formula  space group  case  theory  remark  result  experimental value
Pt3PdY2Si4  P-4m2  -  r2SCAN meta-GGA  -  hull distance 0.0 meV atom⁻¹; crystal binding energy relative to isolated atoms 5.94 eV atom⁻¹; D(E_F) 0.43 per eV per atom; bare Sommerfeld coefficient 10.2 mJ/(mol K²); calculated density 9.51 g/cm^3; heat of formation with spin-orbit effects included -1.132 eV atom⁻¹  -
C6H4LiNO3  C2/c  -  r²SCAN+rVV10  -  constant-volume heat capacity (Cv, 50 K) 32 J/(mol K); constant-volume heat capacity (Cv, 100 K) 63 J/(mol K); constant-volume heat capacity (Cv, 200 K) 112 J/(mol K); constant-volume heat capacity (Cv, 298 K) 158 J/(mol K); constant-volume heat capacity (Cv, 600 K) 250 J/(mol K); constant-volume heat capacity (Cv, 1000 K) 308 J/(mol K)  -
AuPd2Mg3YGd2  Amm2  -  r2SCAN meta-GGA  -  hull distance 4 meV atom⁻¹; crystal binding energy relative to isolated atoms 3.88 eV atom⁻¹; D(E_F) 0.72 per eV per atom; bare Sommerfeld coefficient 15.39 mJ/(mol K²); calculated density 7.37 g/cm^3; heat of formation with spin-orbit effects included -0.681 eV atom⁻¹  -
ordered MgSe0.5S0.5  Pna21  -  r²SCAN, harmonic  -  upper-to-lower edge frequency ratio of the lowest phonon band gap (r2SCAN, 1 if no gap) 1.15; DFT-r2SCAN zero point energy 40.7 meV atom⁻¹; vib. entropy (298 K, r2SCAN) 57.4 J/(mol K)  -
LaSF  P4/nmm  -  DFT (PBEsol)  -  entropy at 298.15 K 87.69 J/(mol K)  -
SnHgCuAgS4  I-4  -  r2SCAN meta-GGA  -  hull distance 2 meV atom⁻¹; crystal binding energy relative to isolated atoms 3.14 eV atom⁻¹; D(E_F) 0.003 per eV per atom; bare Sommerfeld coefficient 0.056 mJ/(mol K²); calculated density 5.61 g/cm^3; heat of formation with spin-orbit effects included -0.348 eV atom⁻¹  -
Ba2CuAuAs2  P-6m2  -  r²SCAN+rVV10  -  hull distance 16 meV atom⁻¹; crystal binding energy relative to isolated atoms 4.07 eV atom⁻¹; D(E_F) 0.07 per eV per atom; bare Sommerfeld coefficient 0.96 mJ/(mol K²); calculated density 7.29 g/cm^3; heat of formation with spin-orbit effects included -0.984 eV atom⁻¹  -
Ni4Ti2P3  P-62m  -  PET-MAD, harmonic, at constant volume, on a structure that the potential relaxed and DFT didn't  -  lattice specific heat C_v at 298 K (harmonic phonons, ML potential) 198.0 J/(mol K)  -
rock-salt HfC  Fm-3m  -  PBEsol with spin–orbit coupling  -  λ_e-ph 0.17; relative contribution of the three lowest phonon branches to λ 38 %; T_c 0.00 K; T_c^aniso 0.00 K; Sommerfeld constant γ including the electron-phonon factor (1 + λ) 0.70 mJ/(K² mol of formula units); DOS at E_F summed over both spin channels 0.13 per eV per atom  Sommerfeld coefficient 0.75 mJ/(mol K²) (B1 (NaCl type))
Ga3Cu2Mg4  C2/m  -  r2SCAN meta-GGA  -  hull distance 78 meV atom⁻¹; crystal binding energy relative to isolated atoms 2.69 eV atom⁻¹; D(E_F) 0.28 per eV per atom; bare Sommerfeld coefficient 6.03 mJ/(mol K²); calculated density 4.60 g/cm^3  -
Ni2ZrIn  Pmma  -  r2SCAN meta-GGA  -  hull distance 40 meV atom⁻¹; crystal binding energy relative to isolated atoms 4.75 eV atom⁻¹; D(E_F) 0.48 per eV per atom; bare Sommerfeld coefficient 4.56 mJ/(mol K²); calculated density 8.30 g/cm^3  -
Zr2NiS4  C2/m  -  r2SCAN meta-GGA  -  hull distance 86 meV atom⁻¹; crystal binding energy relative to isolated atoms 5.46 eV atom⁻¹; D(E_F) 0.27 per eV per atom; bare Sommerfeld coefficient 4.41 mJ/(mol K²); calculated density 4.75 g/cm^3  -
CuAsTe3  Cmc21  -  r²SCAN+rVV10  -  constant-volume heat capacity (Cv, 50 K) 62.5 J/(mol K); constant-volume heat capacity (Cv, 100 K) 100.0 J/(mol K); constant-volume heat capacity (Cv, 200 K) 117.5 J/(mol K); constant-volume heat capacity (Cv, 298 K) 121.5 J/(mol K); constant-volume heat capacity (Cv, 600 K) 124.0 J/(mol K); constant-volume heat capacity (Cv, 1000 K) 124.5 J/(mol K)  -
La5Nb2O12  C2/m  +2.25% uniaxial strain along [100]  PBEsol+DMFT  -  Sommerfeld parameter γ 6.10 mJ/(mol K²)  -
ZrBa3O5  C2  -  PET-MAD, harmonic, at constant volume, on a structure that the potential relaxed and DFT didn't  -  lattice specific heat C_v at 298 K (harmonic phonons, ML potential) 196.2 J/(mol K)  -
Rh2Co3  I4/mmm  -  PBEsol+DMFT  -  Sommerfeld parameter γ 62.15 mJ/(mol K²)  -
Cu2Cr3GeS8  R-3m  -  r2SCAN meta-GGA  -  hull distance 0.0 meV atom⁻¹; crystal binding energy relative to isolated atoms 4.04 eV atom⁻¹; D(E_F) 0.35 per eV per atom; bare Sommerfeld coefficient 11.6 mJ/(mol K²); calculated density 4.21 g/cm^3  -
InNi2CuSb  P3m1  -  PBEsol+DMFT  -  Sommerfeld parameter γ 4.990 mJ/(mol K²)  -
P4S3  Pnma  -  r²SCAN+rVV10, harmonic, at constant volume  -  harmonic heat capacity C_V at 298 K (r2SCAN) 146.3 J/(mol K)  P4S3 (A): heat capacity 38.867 cal/(mol K) (298 K)
Ti5CN4  R-3m  -  r²SCAN, harmonic  -  vib. entropy (298 K, r2SCAN) 146 J/(mol K); r2SCAN maximum zone-center phonon frequency without the nonanalytic correction 676 cm⁻¹; frequency of the most unstable phonon mode from r2SCAN (negative, or 0 if all modes are stable) 0 cm⁻¹; minimum optical phonon frequency at q = 0 (r2SCAN, imaginary given as negative) 146 cm⁻¹; r²SCAN mean phonon frequency 404 cm⁻¹; DFT-r2SCAN zero point energy 75.2 meV atom⁻¹  -
CuPt4  I4/m  -  r2SCAN meta-GGA  -  hull distance 32 meV atom⁻¹; crystal binding energy relative to isolated atoms 5.41 eV atom⁻¹; D(E_F) 1.30 per eV per atom; bare Sommerfeld coefficient 15.30 mJ/(mol K²); calculated density 19.16 g/cm^3; heat of formation with spin-orbit effects included -0.082 eV atom⁻¹  -
Ru3Ti2Al  P-3m1  -  r2SCAN meta-GGA  -  α_V/3 (300 K) 6.662 ppm/°C; Grüneisen constant γ at 300 K 1.703; C_p(300 K) 138.00 J/(mol K); entropy at 298.15 K 153.54 J/(mol K)  -
glassy Ge41Sb7Se28S24  -  -  r²SCAN+rVV10  a learned potential made the glass  vibrational contribution to the entropy at 300 K 4.51 k_B per atom; vibrational zero-point energy 30.4 meV atom⁻¹  -
PdCoAgO4  Imma  -  r²SCAN+U  -  entropy of lattice vibrations at 50 K 9.8 J/(mol K); entropy of lattice vibrations at 100 K 32.2 J/(mol K); entropy of lattice vibrations at 200 K 80.5 J/(mol K); entropy of lattice vibrations at 298 K 126.0 J/(mol K); entropy of lattice vibrations at 600 K 228.9 J/(mol K); entropy of lattice vibrations at 1000 K 313.6 J/(mol K)  -